{"formula": "YBiIn₂O₆", "sg": "P3̄m1, trigonal", "xc": "SevenNet-l3i5 (machine-learned potential)", "unit cell volume [Å³]": 151.7, "number of formula units Z": 1}
{"formula": "ZnAl2SiN4", "sg": "Cmc21", "xc": "DFT-r2SCAN", "unit cell volume [Å³]": 330.6, "number of atoms in the cell": 32}
{"formula": "KHTe", "sg": "P1, triclinic", "xc": "DFT-PBEsol", "unit cell volume [Å³]": 167.9, "number of atoms in the cell": 6}
{"formula": "Ag2NpSe3", "sg": "P31m", "xc": "r²SCAN+rVV10", "unit cell volume [Å³]": 308.9, "number of atoms in the cell": 12, "volume per atom [Å³]": 25.74}
{"formula": "Rh₄Pd", "sg": "Immm, orthorhombic", "xc": "r²SCAN+D3(BJ)", "unit cell volume [Å³]": 137.7, "number of formula units Z": 2, "volume per atom [Å³]": 13.77}
{"formula": "bcc tungsten", "xc": "DFT-PBE", "unit cell volume [Å³]": 32.21, "number of atoms in the cell": 2}
{"formula": "In4AlN3P2", "sg": "R3m", "xc": "DFT-PBE", "unit cell volume (hexagonal axes) [Å³]": 557.5, "number of atoms in the cell": 30}
{"formula": "Fe₄Pd₄Pt₅", "sg": "I4/m, tetragonal", "xc": "PET-OMat-S (machine-learned potential)", "unit cell volume (Z = 2) [Å³]": 380.3}
{"formula": "Nb5CN4", "sg": "I4/m", "xc": "DFT-PBE", "unit cell volume (20 atoms) [Å³]": 218.7}
{"formula": "GaNbO₄ (gallium niobate)", "sg": "C2/m, monoclinic", "xc": "DFT-r2SCAN", "unit cell volume [Å³]": 298.7, "number of atoms in the cell": 24, "volume per atom [Å³]": 12.44}
{"formula": "CuAg", "sg": "I4₁/amd, tetragonal", "xc": "DFT-HSE06", "unit cell volume (8 atoms) [Å³]": 119.8}
{"formula": "LaAgTi₂O₆", "sg": "R32, rhombohedral", "xc": "DFT-r2SCAN", "unit cell volume (hexagonal axes, Z = 3) [Å³]": 349.5}
{"formula": "TiWGe₂Si₂", "sg": "C2, monoclinic", "xc": "DFT-HSE06", "unit cell volume (Z = 2) [Å³]": 174.7}
{"formula": "Ni2Sn", "sg": "Fd-3m", "xc": "TPSS", "unit cell volume [Å³]": 330.8, "number of atoms in the cell": 24, "volume per atom [Å³]": 13.78}
{"formula": "ZnSnPAs", "sg": "R3m, rhombohedral", "xc": "DFT (LDA)", "unit cell volume (hexagonal axes, Z = 3) [Å³]": 280.4, "volume per atom [Å³]": 23.37}
{"formula": "TeCl", "sg": "C2/m", "xc": "HSE06+D3(BJ)", "unit cell volume [Å³]": 449.5, "number of atoms in the cell": 16}
{"formula": "Hf3N4", "sg": "I-43d", "xc": "DFT-PBEsol", "unit cell volume (Z = 4) [Å³]": 425.2}
{"formula": "Hf₂NbS₃Te₃", "sg": "P3m1, trigonal", "xc": "rev-vdW-DF2", "unit cell volume (9 atoms) [Å³]": 220.2}
{"formula": "CuNi₂Al₃", "sg": "P4/mmm, tetragonal", "xc": "DFT-r2SCAN", "unit cell volume (Z = 1) [Å³]": 72.48}
{"formula": "Li₂NiO₂", "sg": "Immm, orthorhombic", "xc": "DFT-r2SCAN", "unit cell volume (10 atoms) [Å³]": 92.00, "volume per atom [Å³]": 9.200}
{"formula": "ZnHgTe₂", "sg": "P4̄m2, tetragonal", "xc": "DFT-PBEsol", "unit cell volume [Å³]": 124.7, "number of formula units Z": 1}
{"formula": "ZrNbMoC₂", "sg": "R3m, rhombohedral", "xc": "DFT-r2SCAN", "unit cell volume (hexagonal axes, Z = 3) [Å³]": 198.8}
{"formula": "Cd₄STe₃", "sg": "P3m1, trigonal", "xc": "r²SCAN+D3(BJ)", "unit cell volume (8 atoms) [Å³]": 256.6}
{"formula": "honeycomb layered Na₃SbCo₂O₆", "xc": "PET-OMat-S (machine-learned potential)", "unit cell volume [Å³]": 275.2, "number of atoms in the cell": 24, "volume per atom [Å³]": 11.47}
{"formula": "InNbO4", "sg": "P2/c", "xc": "MACE-MPA-0 (machine-learned potential)", "unit cell volume [Å³]": 151.7, "number of formula units Z": 2}
{"formula": "Cd₂SSe", "sg": "P3m1, trigonal", "xc": "DFT-PBE", "unit cell volume [Å³]": 111.9, "number of formula units Z": 1}
{"formula": "AlTi₄Ge₂AsO₁₆", "sg": "Cmmm, orthorhombic", "xc": "r²SCAN+rVV10", "unit cell volume [Å³]": 467.5, "number of atoms in the cell": 48, "volume per atom [Å³]": 9.740}
{"formula": "TaCu₃Zn₂", "sg": "P4/mmm, tetragonal", "xc": "DFT-HSE06", "unit cell volume [Å³]": 81.91, "number of atoms in the cell": 6, "volume per atom [Å³]": 13.65}
{"formula": "Cu₆AuGa₂", "sg": "Immm, orthorhombic", "xc": "DFT-r2SCAN", "unit cell volume [Å³]": 241.9, "number of formula units Z": 2, "volume per atom [Å³]": 13.44}
{"formula": "Sn2OBrF", "sg": "Cmme", "xc": "DFT-r2SCAN", "unit cell volume (20 atoms) [Å³]": 409.8, "volume per atom [Å³]": 20.49}
{"formula": "ZrS2", "sg": "Pca21", "xc": "PET-OMat-S (machine-learned potential)", "unit cell volume (Z = 4) [Å³]": 243.8}
{"formula": "KBa₁₆Bi₇In₇IO₄₈", "sg": "F4̄3m, cubic", "xc": "r²SCANh", "unit cell volume (320 atoms) [Å³]": 4851}